| Formula | Method | Remark | Calculated gap without tail states [eV] |
|---|---|---|---|
| amorphous Ge₈Sb₁₁Te₆₉.₇Se₁₁.₃ | r²SCAN+D3 | a learned potential made the glass | 0.928 |